Calculated properties

With r²SCAN, we obtain for Fe$_2$B$_3$ (space group P6$_3$/mmc) a conventional cell volume of 77.40 Å³ and a number of atoms in the cell of 10.
Calculations on Pt$_2$TiSe$_4$Te$_2$ (space group P$\bar{3}$m1) with rVV10 yield a conventional cell volume of 215.7 Å³, a number of formula units Z of 1 and a volume per atom of 23.97 Å³.
Calculations on ramsdellite manganese dioxide with r2SCAN+U yield a conventional cell volume of 119.6 Å³ and a number of formula units Z of 4.
With HSE, we obtain for BaSr3Ti4O12 (space group Im-3m) a conventional cell volume of 480.4 Å³ and a number of formula units Z of 2.
Calculations on PdNiTi$_4$ (space group P4/mmm) with HSE yield a conventional cell volume of 90.78 Å³ and a number of formula units Z of 1.
With r²SCAN, we obtain for bismuth vanadate (space group P3$_2$21) a conventional cell volume (Z = 3) of 318.1 Å³ and a volume per atom of 17.67 Å³.
With PET-OMat-S (machine-learned potential), we obtain for GaZnPt (space group P$\bar{6}$2m) a conventional cell volume (Z = 3) of 141.5 Å³ and a volume per atom of 15.72 Å³.
With r²SCAN, we obtain for In$_3$Rh$_3$Nb$_3$LiNa$_2$ (space group Imm2) a conventional cell volume (24 atoms) of 398.6 Å³.
Calculations on ordered BaHf$_{0.25}$Ti$_{0.75}$O$_3$ (space group I4mm) with HSE yield a conventional cell volume of 528.0 Å³ and a number of atoms in the cell of 40.
Calculations on β-indium monoselenide with MACE-MPA-0+D3(BJ) (machine-learned potential) yield a conventional cell volume of 242.8 Å³, a number of atoms in the cell of 8 and a volume per atom of 30.35 Å³.
With r²SCAN, we obtain for Pb$_2$Na$_2$S$_3$ (space group C2/m) a conventional cell volume (Z = 2) of 402.2 Å³.
Calculations on GaIn$_2$Cu$_3$Te$_6$ (space group Cm) with HSEsol yield a conventional cell volume of 683.8 Å³, a number of formula units Z of 2 and a volume per atom of 28.49 Å³.
With PBEsol+D3(BJ), we obtain for zinc tin nitride (space group R3m) a conventional cell volume (hexagonal axes) of 158.1 Å³, a number of formula units Z of 3 and a volume per atom of 13.18 Å³.
Calculations on Ta$_{11}$Ti$_4$ (space group C2/m) with GGA-PBEsol yield a conventional cell volume (30 atoms) of 521.7 Å³.
With r2SCAN+rVV10, we obtain for RhLaBr (space group R$\bar{3}$m) a conventional cell volume (hexagonal axes) of 511.7 Å³ and a number of atoms in the cell of 18.
With r²SCAN, we obtain for Fe$_2$Sr$_2$O$_5$ (space group P4/mmm) a conventional cell volume of 113.7 Å³ and a number of atoms in the cell of 9.
With r²SCAN, we obtain for GaNiCaSi (space group R3m) a conventional cell volume (hexagonal axes, Z = 3) of 220.7 Å³.
With GGA-PBEsol, we obtain for PdCuNa$_2$K$_2$S$_4$ (space group Cm) a conventional cell volume of 435.0 Å³ and a number of atoms in the cell of 20.
Calculations on aluminum nitride (space group P$\bar{6}$m2) with r2SCAN+rVV10 yield a conventional cell volume of 47.12 Å³, a number of atoms in the cell of 4 and a volume per atom of 11.78 Å³.
With HISS, we obtain for InCdCuS$_3$ (space group Cm) a conventional cell volume (12 atoms) of 269.9 Å³.
With r²SCAN, we obtain for CuLiK$_2$F$_6$ (space group Fm$\bar{3}$m) a conventional cell volume of 492.8 Å³, a number of atoms in the cell of 40 and a volume per atom of 12.32 Å³.
Calculations on 2H-molybdenum diselenide with r2SCAN+rVV10 yield a conventional cell volume (Z = 2) of 123.9 Å³ and a volume per atom of 20.65 Å³.
With GGA-PBEsol, we obtain for Zn$_4$Hg$_2$Cd$_2$P$_4$Br$_3$Cl (space group Fmm2) a conventional cell volume of 1625 Å³, a number of formula units Z of 4 and a volume per atom of 25.39 Å³.
With r²SCAN, we obtain for IrSrBaO$_4$ (space group I4mm) a conventional cell volume (Z = 2) of 206.0 Å³.
Calculations on NiSc$_2$Sb$_2$ (space group P$\bar{4}$m2) with r²SCAN yield a conventional cell volume of 108.5 Å³ and a number of atoms in the cell of 5.
With r²SCAN, we obtain for TiPtAu (space group P4/nmm) a conventional cell volume of 97.09 Å³ and a number of formula units Z of 2.
Calculations on HfSi$_5$C$_6$ (space group P3m1) with PET-OMAD-S+D3(BJ) (machine-learned potential) yield a conventional cell volume (12 atoms) of 132.2 Å³.
With r2SCAN+D4, we obtain for Sc3Bi2I2 (space group R-3m) a conventional cell volume (hexagonal axes, Z = 3) of 636.1 Å³ and a volume per atom of 30.29 Å³.
Calculations on CaFe2SiP (space group I4mm) with GGA-PBEsol yield a conventional cell volume (Z = 2) of 142.5 Å³.
With r²SCAN, we obtain for GaInBa$_2$O$_5$ (space group Imma) a conventional cell volume (36 atoms) of 565.9 Å³.
With r²SCAN, we obtain for Ti$_3$Sc$_4$O$_{12}$ (space group P1) a conventional cell volume (Z = 1) of 203.1 Å³ and a volume per atom of 10.69 Å³.
With r²SCAN, we obtain for TlAg$_2$RbSe$_2$ (space group P$\bar{3}$m1) a conventional cell volume (6 atoms) of 167.4 Å³ and a volume per atom of 27.90 Å³.